Compound  Space group  System  Functional  Remark  Result
HfO2  Pca21  Mg on Hf's site next to Si on Hf's site  HSE06 hybrid DFT  the host may rearrange around Mg_Hf–Si_Hf(0)  total magnetisation (charge state 0) 0 μB
SnFe2I6  C2/m  -  rVV10  -  total magnetic moment per atom 0.89 μ_B/atom
trigonal TlSnVBr6  No. 149  -  r2SCAN+U+rVV10  -  formation energy -0.92 eV per atom
monoclinic SeS2  No. 5  -  r2SCAN+rVV10 and r2SCAN  -  highest longitudinal piezoelectric constant e 0.52 C/m²; highest longitudinal piezoelectric charge constant d 85.7 pC/N; hydrostatic d coefficient magnitude 15.5 pC/N; highest longitudinal piezoelectric coefficient g 821 mV m/N; highest thickness coupling coefficient k_t² 22.9 %; maximum TSM electromechanical coupling k² 37.3 %
tetragonal SrAu2Ge2  No. 129  -  r2SCAN meta-GGA  -  DOS at EF with SOC 0.34 per eV per atom
BaFe2Si2N  I4/mmm  -  r2SCAN meta-GGA  -  lowest Γ-point phonon frequency excluding acoustic modes (imaginary reported as negative) 137.8 cm⁻¹
monoclinic Tl2PbZrS4  No. 15  -  HSE06 + spin-orbit coupling  -  ratio of electrical conductivity to relaxation time along the highest-conductivity axis at 600 K without doping 3.1e-05 ×10¹⁸ per Ω m s; ratio of electrical conductivity to relaxation time along the highest-conductivity axis at 900 K without doping 0.0027 ×10¹⁸ per Ω m s; undoped electrical conductivity over relaxation time along the second principal axis at 600 K 2.1e-05 ×10¹⁸ per Ω m s; undoped electrical conductivity over relaxation time along the second principal axis at 900 K 0.0018 ×10¹⁸ per Ω m s; undoped σ/τ along the least conducting axis at 600 K 1.9e-05 ×10¹⁸ per Ω m s; undoped σ/τ along the least conducting axis at 900 K 0.0017 ×10¹⁸ per Ω m s
trigonal BaSr2Bi2  No. 164  conduction electrons  r2SCAN + spin-orbit coupling  The undoped crystal's own electrons and holes change the coefficient by 10 μV/K or more up to 10¹⁸ per cm³ at 900 K, and the second set's often at heavier doping and lower temperature too. Those values hang on the gap, and on giving electrons and holes the same relaxation time. r2SCAN usually makes a gap too narrow. HSE06 gives these bands a gap of 1.01 eV  S at carrier concentration 1e+18 cm⁻³ and T = 900 K -628 uV/K; S at carrier concentration 1e+19 cm⁻³ and T = 900 K -497 uV/K; S at carrier concentration 1e+20 cm⁻³ and T = 900 K -303 uV/K; S at carrier concentration 1e+21 cm⁻³ and T = 900 K -126 uV/K
beta-Ga2O3  -  C–C complex (C(O)–C(O))  PBE0  -  charge-state transition level (2+/+) referenced to the VBM 3.23 eV; charge-state transition level (+/−) referenced to the VBM 3.31 eV; charge-state transition level (−/2−) referenced to the VBM 3.87 eV
a-In0.7Si0.21Zn0.09Ox  -  -  r2SCAN+rVV10  a learned potential made the glass  harmonic phonon specific heat at 500 K 0.480 J g⁻¹ K⁻¹; harmonic phonon specific heat at 600 K 0.498 J g⁻¹ K⁻¹
hexagonal Lu5Ga3  No. 193  -  r2SCAN meta-GGA  -  theoretical bandgap 0.00 eV
tetragonal NbN  No. 109  -  r2SCAN meta-GGA  -  in-plane electron effective mass m*ab 0.54 m₀; electron effective mass along the c axis 0.52 m₀
L12 FePd3  No. 221  Fe-site Ru (Ru(Fe)), 1 in 8  DFT (PBEsol)  doubtful  substitution energy E_sub 1.16 eV
CaCu6Ge2  P4/mmm  -  r2SCAN meta-GGA  -  imaginary part of the interband dielectric function at 3 eV 7.8; imaginary part of the interband dielectric function at 5 eV 6.4
tetragonal MgSc2Se4  No. 121  -  DFT (PBEsol)  -  lowest Γ-point phonon frequency excluding acoustic modes (imaginary reported as negative) 59.28 cm⁻¹; average electronic part of the relative permittivity 5.675; polarization-averaged long-wavelength refractive index 2.382; refractive index difference ne − no -0.102
tetragonal Y2ZnGa  No. 123  -  r2SCAN meta-GGA  -  imaginary part of the interband dielectric function at 0.5 eV 13; imaginary part of the interband dielectric function at 0.75 eV 10; imaginary part of the interband dielectric function at 1 eV 15; imaginary part of the interband dielectric function at 1.25 eV 28; imaginary part of the interband dielectric function at 1.5 eV 34; imaginary part of the interband dielectric function at 2 eV 24
orthorhombic Ba2MgBi2  No. 36  (100) face, outermost layer Ba2MgBi2, subsurface Ba2MgBi2, from the bulk band edges  HSE06 hybrid DFT  -  surface electron affinity 2.79 eV
tetragonal La2Sc2Sn2O  No. 139  -  r2SCAN meta-GGA  -  average QTAIM atomic volume of La 26.4 Å³; average QTAIM atomic volume of Sc 12.0 Å³; average QTAIM atomic volume of Sn 40.2 Å³; average QTAIM atomic volume of O 13.9 Å³
hexagonal NbCrMnGaC2  No. 187  -  r2SCAN meta-GGA  -  bulk elastic modulus 158 GPa
tetragonal Ta3Te2  No. 139  -  r2SCAN with the coupling to phonons  -  linear specific heat coefficient at the r2SCAN level 8.42 mJ/(mol K²)
hexagonal BaTiO3  No. 194  Ti-site Ta (Ta(Ti)), site 2a at 0 0 0, in the growth that favours it most  r2SCAN with HSE06 band edges  further charges may be stable; The perfect crystal gains by a distortion that a defect or a carrier set off in another calculation, so it is probably unstable at 0 K, and these numbers are for the undistorted form  defect formation energy of the +1 charge state for EF at the valence band edge -3.03 eV
monoclinic CuBi2S3F  No. 11  -  DFT (PBEsol)  -  average volume per atom 19.6 A^3/atom
monoclinic IrSiTe  No. 14  at 600 K  r2SCAN meta-GGA  -  median free path ℓ of the phonons that carry heat 76 nm; median velocity of the phonons responsible for heat conduction 2.6 km/s; median phonon lifetime (heat-carrying modes) 28 ps
hexagonal MgS  No. 186  valence-band holes  HSE06 + spin-orbit coupling  -  S at carrier concentration 1e+18 cm⁻³ and T = 600 K 757 uV/K; S at carrier concentration 1e+19 cm⁻³ and T = 600 K 559 uV/K; S at carrier concentration 1e+20 cm⁻³ and T = 600 K 364 uV/K; S at carrier concentration 1e+21 cm⁻³ and T = 600 K 191 uV/K